Computed values

r²SCAN predicts that Nb3Mo3AlSn [R3] has an average QTAIM charge of Nb of 0.53 e, an average QTAIM charge of Mo of -0.44 e, an average QTAIM charge of Al of 0.46 e and an average QTAIM charge of Sn of -0.71 e.
r²SCAN predicts that Ca5Pt2Ga [I4/mcm] has an average QTAIM charge of Ca of 1.29 e, an average QTAIM charge of Pt of -1.95 e and an average QTAIM charge of Ga of -2.56 e.